Sc2Si2Se7 (C2/m) by DFT-r2SCAN -> calculated density 4.036 g/cm3, average distance from each atom to its closest neighbor 2.336 Å, cell parameter a 8.828 Å, cell length b 10.94 Å, unit cell dimension c 6.103 Å, cell angle beta (conventional cell) 102.8 deg
Ba3F8 (Cm) by DFT-r2SCAN -> calculated density 4.83 g/cm3
ScTc2 (P6_3/mmc) by DFT-r2SCAN -> calculated density 7.93 g/cm3, energy above the convex hull of competing phases 10 meV per atom, atomization energy per atom 5.82 eV per atom, DOS(EF) 0.91 per eV per atom
BaMgCdGe2 (F222) by DFT-PBEsol -> calculated density 5.778 g/cm3, average distance from each atom to its closest neighbor 2.840 Å, mean separation ⟨d⟩ between magnesium and its 4 closest neighbors 2.779 Å, mean separation ⟨d⟩ between cadmium and its 4 closest neighbors 2.779 Å
Y5Pd2Au (I4/mcm) by DFT-r2SCAN -> calculated density 7.12 g/cm3, atomization energy per atom 4.72 eV per atom, DOS(EF) 0.86 per eV per atom
Y4HgMo3O16 (P2/c) by DFT-r2SCAN -> calculated density 5.88 g/cm3, energy above the convex hull of competing phases 19 meV per atom, atomization energy per atom 6.09 eV per atom
Bi12BO20 (I23) by DFT-r2SCAN -> calculated density 9.31 g/cm3, energy above the convex hull of competing phases 42 meV per atom, atomization energy per atom 4.08 eV per atom, DOS(EF) 0.30 per eV per atom
amorphous Sn70Al30 oxide by r2SCAN+rVV10 (remark: a learned potential made the glass) -> mass density (ρ) 5.814 g/cm3, modulus of elasticity in tension 149.116 GPa, avg. CN of cations 5.599, mean bond length 2.010 Å, formation energy per atom (E_form) -2.119 eV per atom
a-SnO2–Al2O3–SiO2 (60 mol% SnO2, 17.6 mol% Al2O3, 22.4 mol% SiO2) by r2SCAN+rVV10 (remark: a learned potential made the glass) -> mass density (ρ) 4.921 g/cm3, modulus of elasticity in tension 110.417 GPa, avg. CN of cations 5.193, mean bond length 1.936 Å, formation energy per atom (E_form) -2.337 eV per atom
strontium tellurate (Pbcn) by r2SCAN+rVV10 -> calculated density 5.07 g/cm3, energy above the convex hull of competing phases -90 meV per atom, atomization energy per atom 4.66 eV per atom
Li3NbTe4 (P-43m) by r2SCAN+rVV10 -> calculated density 3.74 g/cm3, energy above the convex hull of competing phases 125 meV per atom, atomization energy per atom 3.46 eV per atom
PbScF7 (P-1) by DFT-r2SCAN -> calculated density 5.14 g/cm3, energy above the convex hull of competing phases 13 meV per atom, atomization energy per atom 4.47 eV per atom
Cu2VO4 (I4_1/amd) by r2SCAN+U -> calculated density 5.13 g/cm3, energy above the convex hull of competing phases 5 meV per atom, DOS(EF) 0.33 per eV per atom
Na3Os2Sb5 (Pc), NSP calculation by DFT-r2SCAN -> calculated density 7.41 g/cm3, atomization energy per atom 3.38 eV per atom
TiMo3 (Fm-3m) by DFT-r2SCAN -> calculated density 8.929 g/cm3, average distance from each atom to its closest neighbor 2.727 Å, cell parameter a 6.297 Å, average distance from the Mo site to its 8 nearest neighbors 2.727 Å
ZrCuGe (Pnma) by DFT-r2SCAN -> calculated density 7.81 g/cm3, energy above the convex hull of competing phases 5 meV per atom, atomization energy per atom 5.13 eV per atom, DOS(EF) 0.40 per eV per atom